MoSb<sub>2</sub>Se (P2<sub>1</sub>/c) by r2SCAN -> elastic constant C<sub>46</sub> -4.8 GPa
Tl<sub>2</sub>ZrS<sub>3</sub> (P2<sub>1</sub>/m) by r²SCAN+rVV10 -> elastic constant C<sub>11</sub> 67.0 GPa, elastic constant C<sub>12</sub> 18.0 GPa, elastic constant C<sub>13</sub> 31.3 GPa, elastic constant C<sub>22</sub> 88.7 GPa, elastic constant C<sub>23</sub> 20.3 GPa, elastic constant C<sub>33</sub> 49.2 GPa
MgTi<sub>2</sub>Ga<sub>2</sub> (P4/mbm) by r2SCAN -> elastic constant C<sub>11</sub> 189 GPa, elastic constant C<sub>12</sub> 46.0 GPa, elastic constant C<sub>13</sub> 81.2 GPa, elastic constant C<sub>33</sub> 149 GPa, elastic constant C<sub>44</sub> 108 GPa, elastic constant C<sub>66</sub> 93.3 GPa
NaCaSiO3(OH) (P21) by r2SCAN -> elastic constant C<sub>11</sub> 129 GPa, elastic constant C<sub>12</sub> 67.7 GPa, elastic constant C<sub>13</sub> 59.7 GPa, elastic constant C<sub>22</sub> 153 GPa, elastic constant C<sub>23</sub> 54.2 GPa, elastic constant C<sub>33</sub> 150 GPa